First-principles data

C<sub>4</sub>H<sub>4</sub>AlI<sub>3</sub>N<sub>2</sub> in P-1 by HSEsol+SOC → calculated band gap 2.99 eV
Zr2ZnP in Amm2 by DFT (r2SCAN) → calculated band gap 0.00 eV